{"formula": "Pr2Ni3Ge5", "sg": "Ibam", "xc": "r2SCAN", "plasma frequency [eV]": 3.18, "rms Fermi velocity ⟨v_F²⟩^(1/2) [×10⁵ m/s]": 4.76, "figure of merit ρ0λ [×10⁻¹⁶ Ω m²]": 25.1, "ωp,min [eV]": 2.48, "ωp,max [eV]": 3.64, "product of bulk resistivity and mean free path (ρ0λ) along the optimal axis [×10⁻¹⁶ Ω m²]": 19.3}
{"formula": "As2Ca4Sb", "sg": "I-42d", "xc": "r²SCAN+rVV10", "plasma frequency [eV]": 1.95, "rms Fermi velocity ⟨v_F²⟩^(1/2) [×10⁵ m/s]": 2.25, "figure of merit ρ0λ [×10⁻¹⁶ Ω m²]": 33.4, "ωp,min [eV]": 1.94, "ωp,max [eV]": 1.96, "product of bulk resistivity and mean free path (ρ0λ) along the optimal axis [×10⁻¹⁶ Ω m²]": 33.3}
{"formula": "Ga5NiSc6", "sg": "Cmmm", "xc": "r2SCAN", "plasma frequency [eV]": 2.60, "rms Fermi velocity ⟨v_F²⟩^(1/2) [×10⁵ m/s]": 3.16, "figure of merit ρ0λ [×10⁻¹⁶ Ω m²]": 25.7, "ωp,min [eV]": 2.55, "ωp,max [eV]": 2.64, "product of bulk resistivity and mean free path (ρ0λ) along the optimal axis [×10⁻¹⁶ Ω m²]": 24.5}
{"formula": "AgNi5Te8", "sg": "F-43m", "xc": "r2SCAN", "plasma frequency [eV]": 3.37, "rms Fermi velocity ⟨v_F²⟩^(1/2) [×10⁵ m/s]": 3.99, "figure of merit ρ0λ [×10⁻¹⁶ Ω m²]": 19.6}